Calculated properties

HSE06+D3 predicts that As3SbZn6 in No. 206 has a unit-cell volume of 1668 Å³, a number of formula units Z of 8 and a volume per atom of 20.85 Å³.
GGA-PBEsol predicts that Au2B2CLa in No. 139 has a unit-cell volume (12 atoms) of 170.4 Å³.
PET-OMAD-S (machine-learned potential) gives MoN2Ta in No. 150 a unit-cell volume (12 atoms) of 131.1 Å³ and a volume per atom of 10.92 Å³.
MACE-MPA-0 (machine-learned potential) predicts that Ba2BiNbO6 in No. 12 has a unit-cell volume of 328.4 Å³ and a number of formula units Z of 2.